According to DFT-r2SCAN, rhombohedral In2SrAs2O7 (R32, rhombohedral) has an energy above hull of 146 meV/atom, a cohesive energy of 4.46 eV/atom and a density of 4.26 g/cm³.
According to DFT-r2SCAN, Na3NbO4 (P2/c) has a nearest neighbours (Nb–O) of 1.89 Å and a nearest neighbours (Na–O) of 2.26 Å.
At the r2SCAN+U+rVV10 level, monoclinic Co5Te4O12Cl2 (C2/c, monoclinic) shows a largest spin moment within a sphere of 2.58 μB and a best other order less best altermagnet of -2.0 meV per magnetic atom.
At the DFT-r2SCAN level, NaNiH3 (Pm-3m) shows a net magnetic moment of 0.0 μB/atom.
At the DFT-PBEsol level, tetragonal AuCuK2F6 (I4/mmm, tetragonal) (remark: doubtful: the result may have an error that comes from the set-up or the analysis) shows a reflectance at 589 nm of 26.50 %.
According to DFT-r2SCAN, tetragonal ScY4Se5 (I4/m, tetragonal) has a mean Bader charge (Y) of 1.69 e, a mean Bader charge (Sc) of 1.56 e and a mean Bader charge (Se) of -1.66 e.
At the vdW-DF2 level, dwornikite (NiSO4·H2O) shows a theoretical band gap of 1.7 eV.
According to DFT-r2SCAN, orthorhombic Ga2PdMgLa (Imm2, orthorhombic) has a width of hyperbolic range of 0.00 eV and a mean interband ε2 from 800 to 2500 nm of 35.
According to DFT-r2SCAN, thiospinel FeLu2S4 has a theoretical least direct gap of 0.55 eV.
According to DFT-r2SCAN, monoclinic Ga2Sc4O (P21/m, monoclinic) has an absorption of a small sphere in water (400 to 700 nm) of 21 μm²/μm³ and an absorption of a small sphere in water (700 to 1350 nm) of 5.2 μm²/μm³.
According to DFT-r2SCAN, Ga3AlO6 (P-1) has a band gap's slope at 300 K of -0.78 meV/K, a band gap's zero point shift of -587 meV, a band gap's shift at 300 K of -703 meV, a band gap's change from 0 to 300 K of -116 meV and a mean electronic permittivity of 3.60.
According to r2SCAN+rVV10, orthorhombic Pu2NiRbSe4 (Cmcm, orthorhombic) has a field gradient Vzz (Rb) of -1.56 ×10²¹ V/m², a field gradient's asymmetry (Rb) of 0.32, a quadrupole coupling size (Rb) of 5.05 MHz, a highest NQR line (Rb) of 2.57 MHz, a field gradient Vzz (Ni) of -2.74 ×10²¹ V/m² and a field gradient's asymmetry (Ni) of 0.46.
According to r2SCAN+rVV10, monoclinic CrTeS4 (P2/m, monoclinic) (for T = 600 K) has a lattice thermal conductivity within one 100 nm grain (a) of 4.7 W/(m K), a lattice thermal conductivity within one 100 nm grain (b) of 7.1 W/(m K) and a lattice thermal conductivity within one 100 nm grain (c) of 0.61 W/(m K).
At the DFT-r2SCAN level, K2Te2O5 (P21/c) shows a depth of the self-trapped electron's level of 3.21 eV, an electron self-trapping energy of 1.17 eV and a depth of the level of an electron self-trapped on Te of 3.21 eV.
According to r2SCAN+rVV10, monoclinic WNb2SeS5 (Cm, monoclinic) has a layer thickness between outermost nuclei of 3.26 Å, a layer strain when freed of 0.0 %, a layer spacing in the crystal of 6.16 Å and a shortest contact between layers of 3.46 Å.
At the r2SCAN with HSE06 band edges level, O vacancy in BaAg2MgV2O8 (P-3) (site 6g at 0.09 0.33 0.68) shows a zero phonon line (hole capture at charge +1) of 2.38 eV, a relaxation energy (hole capture at charge +1) of 0.91 eV, a mean phonon energy (hole capture at charge +1) of 59 meV, a lower bound on the Huang Rhys factor (hole capture at charge +1) of 15.6, a classical barrier to nonradiative capture (hole capture at charge +1) of 0.59 eV and an emission peak if radiative (hole capture at charge +1) of 1.47 eV.
According to DFT-r2SCAN, monoclinic Li3Pd7 (C2/m, monoclinic) (remark: doubtful: it includes the strain energy of another functional's geometry) has a formation energy of -0.3 eV/atom.
At the r2SCAN+rVV10 shifted to the HSE06 gap level, monoclinic C12H28B10Si2 (C2/m, monoclinic) shows an onset of direct absorption at 1 per μm of 5.44 eV, a theoretical onset above band gap of 0.02 eV, an onset of direct absorption at 10 per μm of 5.47 eV, a direct absorption at 589 nm of 0.00 per μm and an efficiency of an ideal solar cell 0.5 μm thick by direct absorption of 0.0 %.
According to r2SCAN with HSE06 band edges, a missing Ga atom (v_{Ga}) in tetragonal GaAgSiS4 (I-4, tetragonal) (growth conditions giving the lowest defect formation energy) (remark: further charges may be stable) has a formation energy with Fermi level at valence band top (charge +1) of 1.61 eV, a formation energy with Fermi level at valence band top (charge -1) of 3.95 eV, a formation energy with Fermi level at valence band top (charge -2) of 5.44 eV and a formation energy with Fermi level at valence band top (charge -3) of 7.53 eV.
At the DFT-r2SCAN level, the 2H-calcium digermanide(0001) surface (outermost layer Ge, subsurface Ge and Ca) shows a work function of 4.8 eV.
At the DFT-HSE06 level, a Ta-for-Sc substitution (Ta_{Sc}) in orthorhombic AlGaZnSc (Pmmm, orthorhombic) (on 1 of 8 sublattice sites) shows a density of states within about 0.4 eV of the Fermi level of 0.245 states/eV per atom.
According to DFT-PBEsol, tetragonal VCuAu2Te4 (P-42m, tetragonal) (remark: doubtful) has a static dielectric constant of 15.
According to r2SCAN+U, orthorhombic FeLi5O4 (Pbca, orthorhombic) has a formation energy of -2.0 eV/atom.
According to MACE-MPA-0 (machine-learned potential), CuPTe3 (P42/mnm) has a lowest optical phonon at the zone centre (negative if imaginary) of 18.00 cm⁻¹.